{"formula": "NaGaGe2O6", "sg": "C2/c", "xc": "r²SCAN", "remark": "without LO-TO splitting", "top zone-centre optical mode [cm^-1]": 929}